Simulation summary

Compound & Space group & System & Method & Remark & Result \\
\hline
ordered W$_{0.5}$Mo$_{0.5}$Se$_2$ & P$\bar{6}$m2 & F$_{\mathrm{Se}}$, 2i site at (2/3, 1/3, 0.37), under the growth conditions most favorable for the defect & r²SCAN+rVV10 with HSE06 band edges & - & defect formation energy of the +1 charge state for E$_F$ at the valence band edge 1.13 eV; defect formation energy of the 0 charge state for E$_F$ at the valence band edge 1.66 eV; defect formation energy of the -1 charge state for E$_F$ at the valence band edge 3.01 eV \\
Cs$_2$RbGe$_2$Br$_7$ & C2/m & Cs$_{\mathrm{Rb}}$, reservoirs: phases into which the host would decompose & r²SCAN+rVV10 with HSE06 band edges & Its formation energy is below zero at every Fermi level, so either the crystal takes up this defect in bulk, or a competing phase that would limit it isn't listed & defect formation energy of the 0 charge state for E$_F$ at the valence band edge -0.17 eV \\
Bi$_3$(TeO$_6$)(BO$_3$) & P6$_3$ & Nd$_{\mathrm{Bi}}$, at the allowed chemical potentials that minimize its formation energy & r²SCAN with HSE06 band edges & further charges may be stable & defect formation energy of the 0 charge state for E$_F$ at the valence band edge 0.13 eV \\
Y3O4Br & Cmcm & Zr on Y's site, site 4c at 0 0.38 0.25, in the growth that favours it most & r²SCAN with HSE06 band edges & further charges may be stable & defect formation energy of the +1 charge state for E$_F$ at the valence band edge -4.12 eV; defect formation energy of the -1 charge state for E$_F$ at the valence band edge 7.04 eV \\